Computed values

- Gd1 Sb2 in P4/nmm: PBEsol unit-cell volume (6 atoms) 162.1 Å³, volume per atom 27.01 Å³
- Hf2 N1 Pd1 in P63/mmc: MS2 conventional cell volume (8 atoms) 118.7 Å³
- Pd3Cd3P2 in Pm: PET-OMAD-S (machine-learned potential) cell volume (Z = 1) 138.2 Å³, volume per atom 17.27 Å³
- Ca4 Mg1 O5 in C2/m: r²SCAN+U cell volume V 258.4 Å³, number of atoms in the cell 20
- Ba4 Pb1 Sb2 in I-42d: r2SCAN cell volume V 1192 Å³, number of formula units Z 4
- Cr1 Se1 in P4/nmm: r2SCAN unit-cell volume 91.08 Å³, number of formula units Z 2, volume per atom 22.77 Å³
- Cd1 Se1 Te1 Zn1 in R3m: PBE cell volume V (hexagonal axes) 289.7 Å³, number of atoms in the cell 12
- wurtzite MnO in P63mc: r²SCAN+U cell volume V (Z = 2) 53.16 Å³
- double perovskite Sr2MgMoO6 in P21/c: r2SCAN volume of the conventional unit cell 246.2 Å³, number of formula units Z 2
- Cu1 O3 Ta1 in C2/m: r2SCAN cell volume V 549.6 Å³, number of atoms in the cell 40, volume per atom 13.74 Å³
- As1 Sc1 Sr1 in P4/nmm: r2SCAN cell volume (6 atoms) 178.6 Å³
- orthorhombic GeSe: LDA unit cell volume 170.8 Å³, number of formula units Z 4
- Pb2Bi2Se5 in P-3m1: vdW-DF-cx unit cell volume 256.1 Å³, number of atoms in the cell 9, volume per atom 28.46 Å³
- Al1 In1 N5 Y3 in Imm2: SevenNet-l3i5 (machine-learned potential) unit cell volume 268.0 Å³, number of formula units Z 2, volume per atom 13.40 Å³
- B2 Rh1 W2 in Immm: r2SCAN unit cell volume (Z = 2) 111.3 Å³
- Cr1 O7 P2 in P21: r²SCAN+U+rVV10 unit cell volume (Z = 2) 242.2 Å³
- Ba1 Ga1 Si1 Zn2 in I4mm: PBEsol+D3(BJ)+U unit cell volume (10 atoms) 194.8 Å³, volume per atom 19.48 Å³
- Ge2 N4 Si1 in Pm: SevenNet-l3i5+D3(BJ) (machine-learned potential) volume of the unit cell (Z = 2) 164.6 Å³, volume per atom 11.76 Å³
- Lu1 O4 W1 in Cmmm: PET-OMat-S (machine-learned potential) unit cell volume (12 atoms) 155.6 Å³
- chalcopyrite CdGeAs2 in I-42d: r2SCAN cell volume 404.3 Å³, number of formula units Z 4
- Al6 Ru1 Si2 in P-62m: r2SCAN unit cell volume (Z = 1) 141.8 Å³, volume per atom 15.76 Å³
- Cd1 Nb1 O6 Ta1 in Cm: MS-PBEl unit cell volume (Z = 2) 247.8 Å³
- B1 N1 Sb3 in P2: r2SCAN conventional cell volume (60 atoms) 1454 Å³
- LaLiO2 in R-3m: HSE06 cell volume (hexagonal axes) 212.5 Å³, number of atoms in the cell 12
- N6 Nb5 Zr1 in Cmmm: PBE conventional cell volume 262.7 Å³, number of formula units Z 2
- CoPtGeSi in P21: PET-OMat-S (machine-learned potential) conventional cell volume 112.1 Å³, number of atoms in the cell 8
- Sc2 Se1 Y1 in R3m: MS1 cell volume V (hexagonal axes, Z = 3) 310.0 Å³
- F6 Ge1 Li1 Rb1 in P312: SCAN+rVV10 volume of the conventional unit cell 134.1 Å³, number of atoms in the cell 9
- O4 Sn1 Sr2 in Fddd: AM05 cell volume (56 atoms) 995.0 Å³
- Al1 Co2 Si2 in P-3m1: r2SCAN unit-cell volume 60.18 Å³, number of atoms in the cell 5
- Co1 Mn7 in Fm-3m: HSE06 (remark: doubtful) unit cell volume (Z = 4) 530.0 Å³
- Hf1 Ti1 Zn1 in P4/nmm: PBEsol conventional cell volume (6 atoms) 104.7 Å³